crystal  space group  case  theory  remark  result  observed
CdV2O6  Pbcn  -  HSE06  -  theoretical band gap 3.70 eV  -
BaSi7N10  Pc  -  r2SCAN  -  electronic permittivity 4.08; ionic permittivity 7.77; refractive index 2.02; birefringence 0.016; reflectance below the gap 0.114; electronic polarisability 25.8 Å³ per formula unit  -
InBiS2  R-3m  -  AM05  -  energy of formation -0.44 eV/atom  -
CaMg2P2  P-3m1  -  PBEsol  -  static permittivity 14.9  -
TiTa2Nb3  P4/mmm  +1.5% uniaxial strain along [110]  r2SCAN  -  lowest optical phonon at the zone centre (negative if imaginary) 48.86 cm⁻¹  -
CsGdZnTe3  Cmcm  on the r2SCAN+rVV10 structure  LC-ωPBE  -  theoretical least direct gap 6.50 eV  band gap = 2.12 eV (orthorhombic, approximate)
Mg2NiIn8  P4/mmm  -  r2SCAN  -  elastic constant (C11) 81.0 GPa; elastic constant (C12) 39.6 GPa; elastic constant (C13) 41.0 GPa; elastic constant (C33) 66.5 GPa; elastic constant (C44) 7.6 GPa; elastic constant (C66) 18.6 GPa  -
CaPdBN  P4/nmm  holes  r²SCAN with spin–orbit coupling  The undoped crystal's own electrons and holes change the coefficient by 10 μV/K or more up to 10²⁰ per cm³ at 300 K, up to 10²¹ at 600 K and up to 10²¹ at 900 K, and the second set's often at heavier doping and lower temperature too. Those values, of which some even have their sign reversed, hang on the overlap, and on giving electrons and holes the same relaxation time. r2SCAN can close a real gap. HSE06 gives these bands no gap  highest power factor over relaxation time (300 K) 12 ×10¹⁰ W/(m K² s); highest power factor over relaxation time (600 K) 32 ×10¹⁰ W/(m K² s); highest power factor over relaxation time (900 K) 37 ×10¹⁰ W/(m K² s)  -
Ag2MgSiS4  Pc  -  HSE06  -  theoretical least direct gap 3.25 eV; theoretical band gap with spin-orbit coupling 3.13 eV  -
Sr2SeS  R-3m  -  r2SCAN  -  volume 29.2 Å³/atom  -
1T-HfTe2  P-3m1  -  r²SCAN+rVV10  -  rms displacement along one axis at 298 K (Hf) 0.097 Å; rms displacement along one axis at 298 K (Te) 0.090 Å  -
cubic Y2O3  Ia-3  N on O's site next to a vacancy of O  HSE06  N_O–v_O(+5) may not be converged; another spin is within 0.1 eV  net spin moment (charge +5) 2 μB  -
SrSi7N10  Pc  O on the N site, site 2a at 0.2 0.16 0.33  r²SCAN with HSE06 band edges  -  transition level above valence band (+1/-1) 3.93 eV; transition level below conduction band (+1/-1) 1.40 eV  -
Ca2ZnGa  Amm2  -  r2SCAN  -  quadrupole coupling size (Ga) 34.2 MHz; highest NQR line (Ga) 18.3 MHz  -
Al5C3N(0001) grown on tetragonal PbTiO3(100)  -  -  r²SCAN+rVV10  -  work of separation 1.78 J/m²; shortest distance across 1.88 Å; interface dipole 0.12 eV  -
MgGe2Se3  Immm  -  r²SCAN with spin–orbit coupling  The undoped crystal's own electrons and holes change the coefficient by 10 μV/K or more up to 10¹⁹ per cm³ at 900 K, and the second set's often at heavier doping and lower temperature too. Those values hang on the gap, and on giving electrons and holes the same relaxation time. r2SCAN usually makes a gap too narrow. HSE06 gives these bands a gap of 0.88 eV  undoped conductivity over relaxation time (a, 600 K) 0.0050 ×10¹⁸ per Ω m s; undoped conductivity over relaxation time (a, 900 K) 0.12 ×10¹⁸ per Ω m s; undoped conductivity over relaxation time (b, 600 K) 0.035 ×10¹⁸ per Ω m s; undoped conductivity over relaxation time (b, 900 K) 0.59 ×10¹⁸ per Ω m s; undoped conductivity over relaxation time (c, 600 K) 0.0044 ×10¹⁸ per Ω m s; undoped conductivity over relaxation time (c, 900 K) 0.092 ×10¹⁸ per Ω m s  -